DFT results

trigonal In3Al5P8 (space group P3m1) was studied in PET-MAD-S 1.6 (machine-learned potential), where its cell volume V (16 atoms) equals 358.8 Å³ and its volume per atom equals 22.43 Å³. tetragonal LuYH4 (space group P4/mmm) was studied in r²SCAN, where its volume of the unit cell (6 atoms) equals 66.24 Å³ and its volume per atom equals 11.04 Å³.